Crystal & Space group & System & Method & Remark & Result \\
\hline
rhombohedral PtNi2Sn4 & R-3m, no. 166 & - & r2SCAN meta-GGA & - & lattice constant a 4.159 Å; lattice constant c 26.79 Å; density 9.774 g/cm³; mean distance to the nearest neighbour 2.628 Å; shortest distance between two atoms 2.577 Å \\
orthorhombic CeRhGe & Pnma, no. 62 & - & r2SCAN meta-GGA & - & states at the Fermi level per eV per atom of its element (Ce 5d) 0.44; states at the Fermi level per eV per atom of its element (Ce 4f) 2.37; states at the Fermi level per eV per atom of its element (Rh 4d) 0.42; states at the Fermi level per eV per atom of its element (Ge 4s) 0.026; states at the Fermi level per eV per atom of its element (Ge 4p) 0.48 \\
FePd4Zn3 & P4/mmm & - & r2SCAN meta-GGA & - & states at the Fermi level per eV per atom of its element (Fe 3d) 1.39; states at the Fermi level per eV per atom of its element (Pd 4d) 0.16; states at the Fermi level per eV per atom of its element (Zn 3d) 0.006 \\
orthorhombic CrPd & Pnma, no. 62 & - & r2SCAN meta-GGA & - & mean Bader charge (Cr) 0.78 e; mean Bader charge (Pd) -0.78 e \\
1T-VSe2 & P-3m1, no. 164 & at p = 0.5 GPa & r2SCAN+D3(BJ) & - & density of states within about 0.2 eV of the Fermi level 0.516 states/eV per atom; mean Fermi velocity 1.766 10⁵ m/s; spin polarisation near the Fermi level 83.21 %; largest spin moment on one atom 1.313 μB \\
orthorhombic Y2RhAu & Amm2, no. 38 & - & r2SCAN meta-GGA & - & permittivity at 633 nm (ε1) -1.6; permittivity at 633 nm (ε2) 17 \\
glassy Te75As15Si10 & - & - & r2SCAN+rVV10 & a learned potential made the glass & harmonic heat capacity (500 K) 0.224 J/(g K); harmonic heat capacity (600 K) 0.225 J/(g K) \\
YScO3/SrxPb1−xSnO3 (x = 0.5) heterojunction grown on NdScO3(001) & - & - & a dielectric-dependent hybrid + spin-orbit coupling & this method failed a lab check: barrier for electrons & electron barrier from the first layer into the second -2.635 eV \\
Cd4Te3Se & P-43m & - & r2SCAN + spin-orbit coupling & The undoped crystal's own electrons and holes change the coefficient by 10 μV/K or more up to 10¹⁸ per cm³ at 900 K, and the second set's often at heavier doping and lower temperature too. Those values hang on the gap, and on giving electrons and holes the same relaxation time. r2SCAN usually makes a gap too narrow. HSE06 gives these bands a gap of 1.17 eV & undoped carriers of each sign (600 K) 3.6e+15 per cm³; undoped carriers of each sign (900 K) 1.1e+17 per cm³ \\
rhombohedral PdCu & R-3m, no. 166 & - & r2SCAN meta-GGA & - & quadrupole coupling size (Cu) 9.20 MHz; highest NQR line (Cu) 4.60 MHz \\
orthorhombic Sc3Te & Pnma, no. 62 & - & r2SCAN meta-GGA & - & calculated band gap 0.00 eV \\
akimotoite (MgSiO3) & - & -1.5% strain applied along the [1-100] axis & rigid-ion Morse (force field) & - & energy relative to the unstrained cell 1.465 meV/atom; uniaxial stress, positive in tension -3.548 GPa \\